Calculated properties

Sc₃NiCu₂ (space group Cmmm), ε_biax = -3% in the (001) plane
functional: PBEsol
lowest optical phonon frequency at Γ (imaginary shown as negative): 59.03 cm⁻¹

16H polytype of CdI₂ (space group P6₃mc), 2D slab, thickness of 3 layers
functional: r²SCAN+D3(BJ)
cleavage energy E_cl: 0.2 J/m²

Ru₄Al₁₃ (space group C2/m)
functional: r²SCAN
shear modulus: 86.9 GPa
modulus of elasticity in tension: 216 GPa
Poisson's ratio (μ): 0.25
mass per unit volume: 4.81 g/cc
hydrostatic bulk modulus: 141 GPa
universal anisotropy index A^U: 0.13

La₂MgZnTe₅ (space group Cmc2₁)
functional: r²SCAN+rVV10
absolute value of the nuclear quadrupole coupling constant of zinc: 11.0 MHz
maximum zinc nuclear quadrupole resonance (NQR) frequency: 3.28 MHz